DFT results

At the r2SCAN+rVV10 and r2SCAN level, BaAgBiTe₃ (space group P2₁/m) shows a mean longitudinal polar phonon of 15 meV.
At the r2SCAN+U level, SrCo(SO₄)₂ (space group R3̄) shows an elastic constant (C11) of 135 GPa, an elastic constant (C12) of 47.5 GPa, an elastic constant (C13) of 43.7 GPa, an elastic constant (C33) of 85.2 GPa, an elastic constant (C44) of 44.4 GPa and an elastic constant (C14) of 9.5 GPa.
According to r2SCAN+U, Sr₂NiMoO₆ (space group I4/m) (temperature: 300 K) has a median free path (heat carriers) of 2.8 nm, a median speed (heat carriers) of 2.4 km/s and a median lifetime (heat carriers) of 1.4 ps.
According to HSE06, the (112̄0) face of MgCN₂ (space group R3̄m) (t_film = 6.5 Å) has a computed smallest direct gap of 4.934 eV.